compound	space group	functional	conventional cell volume (20 atoms) [Å³]
Nb3SnO6	P6_322	PBEsol	277.3